Computed values

We ran PBEsol+DMFT on a neutral Co-on-Pt antisite in TiCo2Pt (P4/mmm) (32-atom cell) and found that its largest persistent d-electron local moment in the paramagnet is 0.451 Bohr magnetons and its max. d-shell μ_inst is 1.600 Bohr magnetons.